Crystal; Symmetry; Case; Functional; Remark; Result; measured
CrP3O9; C2/c; -; r2SCAN+U; -; "elastic constant C44 47.3 GPa; elastic constant C55 67.7 GPa; elastic constant C66 72.6 GPa; elastic constant C15 -16.5 GPa; elastic constant C25 13.1 GPa; elastic constant C35 10.6 GPa"; -
dipotassium diselenide (KSe); No. 189; neutral V_Se defect (site 1 of 2), supercell of 36 atoms; HSE; -; "calculated largest energy gap near the Fermi level 1.772 eV; calculated HOMO-LUMO energy gap ΔEHL 1.772 eV"; -
K₂FeRuO₆; No. 160; uniaxial [0001] strain of -1.5%; r²SCAN; -; strain averaged over the two transverse directions 0.133 %; -
ScSb3Te6; R-3m; Zr on Sc's site; r2SCAN+rVV10 with HSE06 band edges; further charges may be stable; "no. of unpaired electrons for defect charge +1 0.00; no. of unpaired electrons for defect charge 0 1"; -
MnNbF₆(110) slab; No. 2; F termination above 2 F, from the bulk band edges; HSE; -; VBM depth below vacuum 6.22 eV; -
CrB-type YGe; -; -; r²SCAN; -; electrical resistivity at 300 K 28.0 micro-ohm cm; resistivity 79 μΩ cm (298 K)
M-type lutetium tantalate; No. 15; -; r²SCAN; without LO-TO splitting; highest Γ-point phonon frequency 826 cm⁻¹; -
Ir3Ta on amorphous ZrO2; -; -; r2SCAN with HSE06 band edges; "a learned potential made the glass; doubtful"; hole barrier height 3.40 eV; -
Sr2P2O7; C2/m; -; r²SCAN; elastically unstable; elastic constant C46 34.2 GPa; -
Hf₃TaS₅Te₃; No. 156; -; optB88-vdW; -; density of states within about 0.4 eV of the Fermi energy 0.351 states/eV per atom; -
CaAgAsO₄; No. 63; T/K = 300; r²SCAN; -; "median free path ℓ of the phonons that carry heat 6.6 nm; median group velocity of heat-carrying phonons 2.3 km/s; κ-weighted median phonon relaxation time 2.8 ps"; -
zircon-type hafnium silicate; -; V_O-F_O; PBE0; -; "binding energy (energy cost of separating the pair) for (F_O–V_O)³⁺ formed from F_O⁺ + V_O²⁺ 0.27 eV; binding energy (energy cost of separating the pair) for (F_O–V_O)⁺ formed from F_O⁺ + V_O⁰ 0.48 eV"; -